{"formula": "ScTaP2", "sg": "R-3m", "xc": "TM", "conventional cell volume (hexagonal axes) [Å³]": 201.7, "number of formula units Z": 3}
{"formula": "monoclinic CoAs2", "xc": "r2SCAN", "conventional cell volume [Å³]": 184.3, "number of formula units Z": 4, "volume per atom [Å³]": 15.36}
{"formula": "Zr3SiSe", "sg": "Cmcm", "xc": "HSE12", "conventional cell volume (Z = 4) [Å³]": 408.9}
{"formula": "cubic TaC", "sg": "F-43m", "xc": "PBE", "conventional cell volume [Å³]": 113.0, "number of formula units Z": 4, "volume per atom [Å³]": 14.13}
{"formula": "ZrSiS", "sg": "P4/nmm", "xc": "r²SCAN0", "conventional cell volume [Å³]": 101.2, "number of atoms in the cell": 6}
{"formula": "tetragonal MgPt2Al", "sg": "P4/mmm", "xc": "MACE-MPA-0 (machine-learned potential)", "conventional cell volume (4 atoms) [Å³]": 60.82}
{"formula": "orthorhombic Sr2Cu3O5", "sg": "Cmmm", "xc": "PBEsol", "conventional cell volume (20 atoms) [Å³]": 258.8}
{"formula": "tetragonal Mg2HfSnO6", "sg": "P4/mmm", "xc": "PBEsol", "conventional cell volume [Å³]": 129.3, "number of formula units Z": 1}
{"formula": "rhombohedral BaBeO2", "sg": "R-3c", "xc": "r2SCAN", "conventional cell volume (hexagonal axes) [Å³]": 1098, "number of formula units Z": 18}
{"formula": "Li7TmPt2", "sg": "P6/mmm", "xc": "r2SCAN", "conventional cell volume [Å³]": 172.0, "number of atoms in the cell": 10}
{"formula": "Sc3AlInN5", "sg": "Cmcm", "xc": "PET-OMat-S (machine-learned potential)", "conventional cell volume (40 atoms) [Å³]": 452.2}
{"formula": "monoclinic Pb2VO(AsO4)2", "sg": "P2_1/c", "xc": "r²SCAN+U", "conventional cell volume (Z = 4) [Å³]": 748.7}
{"formula": "monoclinic CoNiGeSi", "sg": "P2_1", "xc": "PBE", "conventional cell volume (Z = 2) [Å³]": 96.02}
{"formula": "orthorhombic BaGeO3", "sg": "Cmcm", "xc": "HSE06", "conventional cell volume (Z = 4) [Å³]": 346.4}
{"formula": "In3Ga2As4Sb", "sg": "R3m", "xc": "BEEF-vdW", "conventional cell volume (hexagonal axes) [Å³]": 875.1, "number of formula units Z": 3, "volume per atom [Å³]": 29.17}
{"formula": "rhombohedral CsKSe", "sg": "R-3m", "xc": "PBEsol", "conventional cell volume (hexagonal axes, 18 atoms) [Å³]": 758.4}
{"formula": "orthorhombic ZnYAl4", "sg": "Immm", "xc": "PBEsol", "conventional cell volume [Å³]": 221.3, "number of atoms in the cell": 12}
{"formula": "cubic Ba2SnTiO6", "sg": "Fm-3m", "xc": "PBEsol", "conventional cell volume (40 atoms) [Å³]": 530.4}
{"formula": "cubic Cu7Ge", "sg": "Fm-3m", "xc": "WC", "conventional cell volume (Z = 4) [Å³]": 381.7}
{"formula": "Nb2O5", "sg": "P2/m", "xc": "PBEsol", "conventional cell volume [Å³]": 96.12, "number of atoms in the cell": 7}
{"formula": "trigonal Pt2Al3", "sg": "P-3m1", "xc": "TM", "conventional cell volume [Å³]": 78.85, "number of formula units Z": 1, "volume per atom [Å³]": 15.77}
{"formula": "tetragonal ZnGa2SiP4", "sg": "I-42m", "xc": "r2SCAN", "conventional cell volume [Å³]": 313.1, "number of formula units Z": 2}
{"formula": "Na2MgSnSe4", "sg": "Pmn21", "xc": "r²SCAN+rVV10", "conventional cell volume (Z = 2) [Å³]": 473.4}
{"formula": "tetragonal ordered Cd0.5Mg0.5O", "sg": "P4/nmm", "xc": "rev-vdW-DF2", "conventional cell volume (8 atoms) [Å³]": 108.2}